According to DFT-r2SCAN, monoclinic Ca8In2Bi (C2/m, monoclinic) has a Bader volume averaged over Ca sites of 19.8 Å³, a Bader volume averaged over In sites of 70.5 Å³ and a Bader volume averaged over Bi sites of 68.7 Å³.
According to HSE06 + SOC, electrons in beta-KSiH3 (Pnma) has a peak relaxation-time-normalized power factor at room temperature with S at least 100 μV K⁻¹ in absolute value of 11 ×10¹⁰ W/(m K² s).